DFT results

crystal  space group  system  theory  remark  magnetic moment [μB/atom]  expt.
UBrCl4  P-1  -  r2SCAN+rVV10  -  0.0  -
nickel cobalt iron sulfide NiCo16FeS16  P4/mmm  -  r2SCAN  -  0.0  -
CoCrB2O6  C2/c  -  r2SCAN+U  -  0.0  -
intermetallic Nb5WMn4(101) surface  P4/mmm  thickness t = 12.0 Å  HSE06  -  0.4  -
Co5Pd  P-3m1  at 15 GPa  LAK  -  1.6  -
beryllium chromium protactinium oxide BeCr2PaO6  P1  -  r2SCAN+U  -  0.0  -
BaFe4B4  P42/n  -  r2SCAN  -  0.0  -
intermetallic TiTcCoSn  F-43m  -  r2SCAN  -  0.0  -
PrMn2Ge2  I4/mmm  -  HSE06  -  1.9  saturation moment per atom = 0.78 μB (ThCr2Si2 type, powder, 4.2 K, at 20 kOe, Faraday method)
zirconium manganese germanide ZrMn2Ge2  I4/mmm  -  r2SCAN  -  1.0  -
gadolinium oxide Gd4O5  P2  -  r2SCAN  -  0.0  -
intermetallic Ti3Ir2Ga  P4/mmm  -  r2SCAN  -  0.0  -
scandium ruthenium rhodium antimonide ScRuRhSb  F-43m  -  r2SCAN  -  0.2  -
Sc4SeS2  R-3m  -  r2SCAN  -  0.0  -
scandium zirconium silicide ScZr2Si2  P4/mbm  -  r2SCAN  -  0.2  -
TlMg2SbO6  R-3  -  r2SCAN+rVV10  -  0.0  -
erbium bismuth niobium oxide ErBi15Nb16O64  P1  -  r2SCAN  4f moments left out  0.0  -
intermetallic Mn2CoZn  F-43m  -  PBEsol+SOC  not the ground state  1.8  -
CdZn3O4  P-43m  -  HSE06  -  0.0  -
LuMgNi2  Fm-3m  -  r2SCAN  -  0.0  -
intermetallic Ta4Nb4Re  I4/mmm  -  r2SCAN  -  0.0  -
lanthanum nickel ruthenium phosphide La2Ni3RuP4  P-4m2  -  r2SCAN  -  0.1  -
intermetallic HfPtZn2  Cmcm  -  r2SCAN  -  0.0  -
intermetallic Rh5Fe  P4/mmm  -  PBEsol  not the ground state  0.4  -